* Li2Fe2WO8 in P1: r2SCAN+U unit cell volume 126.9 Å³, number of formula units Z 1, volume per atom 9.760 Å³
* Ca2OTe in P4/nmm, no. 129: MACE-MPA-0 (machine-learned potential) unit cell volume (8 atoms) 184.9 Å³
* iron ruthenium nickel boride (Fe2RuNiB2) in Fmm2, no. 42: GGA-PBE unit cell volume (Z = 4) 232.0 Å³
* thallium bismuth selenide (TlBiSe2) in R-3m, no. 166: MACE-MPA-0 (machine-learned potential) unit cell volume (hexagonal axes) 372.6 Å³, number of atoms in the cell 12, volume per atom 31.05 Å³
* zinc-blende CdSe: LDA unit cell volume 216.1 Å³, number of formula units Z 4
* La3GeN3O2 in Fmm2, no. 42: GGA-PBEsol unit cell volume 1037 Å³, number of atoms in the cell 72, volume per atom 14.40 Å³
* calcium iron silicide (CaFe2Si2) in I4/mmm, no. 139: r²SCAN unit cell volume 158.0 Å³, number of formula units Z 2
* C13H6S12 in P-1: rVV10 unit cell volume (Z = 2) 928.4 Å³
* intermetallic HfCoZn in Cmcm, no. 63: HSE unit cell volume (Z = 4) 179.3 Å³, volume per atom 14.95 Å³
* ScGa4Al3N8 in Pm: GGA-PBEsol unit cell volume (16 atoms) 181.9 Å³
* lithium yttrium plutonium telluride (Li3Y2PuTe6) in C2/m, no. 12: r2SCAN+rVV10 unit cell volume 692.2 Å³, number of formula units Z 2
* B4C3 in I-43d: r²SCAN unit cell volume (28 atoms) 206.9 Å³
* CdZnS2 in P-4m2: GGA-PBE unit cell volume 91.94 Å³, number of atoms in the cell 4
* wurtzite MgTe in P63mc: MS2 unit cell volume (Z = 2) 134.7 Å³, volume per atom 33.68 Å³
* Zr4CN2Cl2 in P-3m1: r2SCAN+D4 unit cell volume 138.9 Å³, number of atoms in the cell 9, volume per atom 15.43 Å³
* SrBiO2Cl in I41/amd, no. 141: r2SCAN+rVV10 unit cell volume (40 atoms) 798.4 Å³